Calculated properties

ZrTiCu [#129]
functional: DFT-PBEsol
density of states within about 0.4 eV of the Fermi energy: 0.925 states/eV per atom
GH: 42.45 GPa
VRH-averaged elastic modulus E: 114.0 GPa
C11: 150.6 GPa
C12: 106.9 GPa
C13: 92.07 GPa

Ti2Si2MoC5 [#160], neutral Ti_Si (site 2 of 2), 40-atom supercell
functional: r²SCAN+SOC
density of states within about 0.4 eV of the Fermi energy: 0.298 states/eV per atom

ordered Zr0.5Ti0.5Se2 [#10], Ge_Se (next to 2 Ti and 1 Zr), sublattice concentration 1/16
functional: r²SCAN+D3(BJ)
density of states within about 0.4 eV of the Fermi energy: 0.334 states/eV per atom

SrMoFeP2 [I-4m2], spins parallel
functional: mBEEF
density of states within about 0.4 eV of the Fermi energy: 0.470 states/eV per atom
near-EF spin polarization: -24.51 %
maximum atom-resolved spin moment: 2.294 μ_B

Fe2Rh8Zn2SnPb3 [#139], +1.6% [001] uniaxial strain, lateral dimensions fixed
functional: DFT-PBEsol
density of states within about 0.4 eV of the Fermi energy: 0.689 states/eV per atom
near-EF spin polarization: -52.98 %
maximum atom-resolved spin moment: 3.181 μ_B
E_strain: 2.822 meV atom⁻¹
uniaxial stress (tension positive): 3.730 GPa

TiW5Al2 [#115]
functional: HSE12s
density of states within about 0.4 eV of the Fermi energy: 0.394 states/eV per atom

spinel Mg2VO4, Na_Mg, sublattice concentration 1/8
functional: DFT-PBEsol
density of states within about 0.4 eV of the Fermi energy: 0.362 states/eV per atom
near-EF spin polarization: 95.92 %
cell spin magnetic moment: 3 μ_B
maximum atom-resolved spin moment: 0.728 μ_B

HfZrTaS6 [#149]
functional: OFR2
density of states within about 0.4 eV of the Fermi energy: 0.408 states/eV per atom

Sr4WSnO8 [P4/mmm]
functional: DFT-r2SCAN
density of states within about 0.4 eV of the Fermi energy: 0.186 states/eV per atom

Chevrel-phase Mo6BiSe8, W_Mo, sublattice concentration 1/12
functional: DFT-PBEsol
density of states within about 0.4 eV of the Fermi energy: 0.417 states/eV per atom

La3Al2I2 [#2]
functional: r²SCAN+D3(BJ)
density of states within about 0.4 eV of the Fermi energy: 0.575 states/eV per atom

Fe6Sn3SiGe2 [#71]
functional: DFT-r2SCAN
density of states within about 0.4 eV of the Fermi energy: 0.596 states/eV per atom
GH: 27.43 GPa
VRH-averaged elastic modulus E: 78.35 GPa
maximum phonon frequency at Γ (simulation cell): 276.4 cm⁻¹
E_mix (ref. Fe2SnGe and Fe2SnSi, both Fm-3m): 4.267 meV atom⁻¹
Hill-averaged Poisson ratio: 0.428

Ta2AgF12 [#2]
functional: rVV10
density of states within about 0.4 eV of the Fermi energy: 0.231 states/eV per atom

Ba7Au2In2 [#12]
functional: MS-PBEl
remark: doubtful: the average over energy may be far from the value at the Fermi level itself, and can even change the other way
density of states within about 0.4 eV of the Fermi energy: 1.014 states/eV per atom

Mg3WPt12 [#123]
functional: DFT-HSE06
density of states within about 0.4 eV of the Fermi energy: 0.519 states/eV per atom

Ga2SbAs [P-6m2], on the lattice of Al2SbAs
functional: AM05
density of states within about 0.4 eV of the Fermi energy: 0.406 states/eV per atom